Nickel incorporated on the zinc sublattice in In2Se3TeZn in P1 was studied in HSE06, where its trap level Et − Ev (0/-1) equals 1.39 eV and its trap depth Ec − Et (0/-1) equals 0.26 eV.

CrSi4W in P4/mmm was studied in r2SCAN, where its interband contribution to ε2 at 3 eV equals 16 and its interband contribution to ε2 at 5 eV equals 28.